HSE06 gives phosphorus incorporated on the zirconium site in amorphous zirconium-oxygen (33.3 at.% Zr and 66.7 at.% O) (remark: this method missed its lab check; a learned potential made the glass) a trap level σ over sites (vertical transition 0 → +1, energies from Ev) of 0.55 eV, a trap level σ over sites (vertical transition 0 → -1, energies from Ev) of 0.32 eV and a trap level σ over sites (vertical transition -1 → 0, energies from Ev) of 0.28 eV.
HSE06 gives gadolinium incorporated on the germanium site in amorphous germanium-oxygen (33.3 at.% Ge and 66.7 at.% O) (remark: this method missed its lab check; a learned potential made the glass) a trap level σ over sites (vertical transition 0 → -1, energies from Ev) of 0.21 eV and a trap level σ over sites (vertical transition -1 → 0, energies from Ev) of 0.20 eV.
HSE06 gives fluorine incorporated on the oxygen site in amorphous titanium-oxygen (33.3 at.% Ti and 66.7 at.% O) (remark: this method missed its lab check; a learned potential made the glass) a trap level σ over sites (vertical transition 0 → +1, energies from Ev) of 0.20 eV.
HSE06 gives the copper interstitial in amorphous aluminum-silicon-oxygen (25 at.% Al, 12.5 at.% Si and 62.5 at.% O) (remark: this method missed its lab check; a learned potential made the glass; HSE06 spreads holes too much in silica) a trap level σ over sites (vertical transition +2 → +1, energies from Ev) of 0.40 eV, a trap level σ over sites (vertical transition 0 → +1, energies from Ev) of 0.52 eV, a trap level σ over sites (vertical transition 0 → -1, energies from Ev) of 0.11 eV and a trap level σ over sites (vertical transition -1 → 0, energies from Ev) of 0.76 eV.
HSE06 predicts that iron incorporated on the silicon site in amorphous zirconium-silicon-oxygen (16.7 at.% Zr, 16.7 at.% Si and 66.7 at.% O) (remark: this method missed its lab check; a learned potential made the glass; only 3 of 6 sites gave a value) has a trap level σ over sites (vertical transition +1 → 0, energies from Ev) of 0.97 eV.
HSE06 gives indium incorporated on the hafnium site in amorphous aluminum-hafnium-oxygen (25 at.% Al, 12.5 at.% Hf and 62.5 at.% O) (remark: this method missed its lab check; a learned potential made the glass; often inside a band) a trap level σ over sites (vertical transition -2 → -3, energies from Ev) of 0.64 eV.
HSE06 predicts that Co on Si's site in amorphous Si2N2O (remark: this method missed its lab check in oxides; a learned potential made the glass) has a trap level σ over sites (vertical transition -1 → -2, energies from Ev) of 0.79 eV and a trap level σ over sites (vertical transition -2 → -1, energies from Ev) of 0.52 eV.
HSE06 predicts that phosphorus incorporated on the oxygen site in amorphous zirconium-aluminum-oxygen (18.2 at.% Zr, 18.2 at.% Al and 63.6 at.% O) (remark: this method missed its lab check; a learned potential made the glass; only 2 of 6 sites gave a value) has a trap level σ over sites (vertical transition +1 → 0, energies from Ev) of 0.11 eV.
HSE06 gives the platinum interstitial in amorphous indium-gallium-zinc-oxygen (14.3 at.% In, 14.3 at.% Ga, 14.3 at.% Zn and 57.1 at.% O) (remark: this method missed its lab check; a learned potential made the glass; often inside a band) a trap level σ over sites (vertical transition +2 → +3, energies from Ev) of 0.17 eV.
HSE06 predicts that yttrium incorporated on the lanthanum site in amorphous lanthanum-oxygen (40 at.% La and 60 at.% O) (remark: this method missed its lab check; a learned potential made the glass) has a trap level σ over sites (vertical transition +1 → 0, energies from Ev) of 0.11 eV.
HSE06 predicts that tungsten incorporated on the niobium site in amorphous niobium-oxygen (28.6 at.% Nb and 71.4 at.% O) (remark: this method missed its lab check; a learned potential made the glass) has a trap level σ over sites (vertical transition 0 → +1, energies from Ev) of 0.30 eV.
HSE06 gives ruthenium incorporated on the hafnium site in amorphous hafnium-silicon-nitrogen-oxygen (18.2 at.% Hf, 18.2 at.% Si, 18.2 at.% N and 45.5 at.% O) (remark: this method missed its lab check in oxides; a learned potential made the glass; only 3 of 6 sites gave a value) a trap level σ over sites (vertical transition 0 → +1, energies from Ev) of 0.16 eV.
HSE06 gives electrons trapped by the film itself in amorphous silicon-nitrogen-oxygen (36.4 at.% Si, 18.2 at.% N and 45.5 at.% O) (remark: this method missed its lab check in oxides; a learned potential made the glass; HSE06 spreads holes too much in silica; often inside a band) a trap level σ over sites (vertical transition -1 → -2, energies from Ev) of 0.89 eV.
HSE06 predicts that the chlorine interstitial in amorphous gallium-oxygen (40 at.% Ga and 60 at.% O) (remark: this method missed its lab check; a learned potential made the glass) has a trap level σ over sites (vertical transition 0 → -1, energies from Ev) of 0.39 eV.
HSE06 gives antimony incorporated on the tungsten site in amorphous tungsten-oxygen (25 at.% W and 75 at.% O) (remark: this method missed its lab check; a learned potential made the glass; only 3 of 6 sites gave a value) a trap level σ over sites (vertical transition -2 → -3, energies from Ev) of 0.34 eV.
HSE06 predicts that gold incorporated on the tantalum site in amorphous tantalum-oxygen (28.6 at.% Ta and 71.4 at.% O) (remark: this method missed its lab check; a learned potential made the glass) has a trap level σ over sites (vertical transition -4 → -3, energies from Ev) of 0.16 eV.